Calculations on orthorhombic NiHoC$_2$ (space group No. 38) with DFT (r2SCAN) yield a heat capacity per unit mass at 300 K of 0.310 kJ/(kg K) and a C$_{el}$ of 0.8 J/(mol K).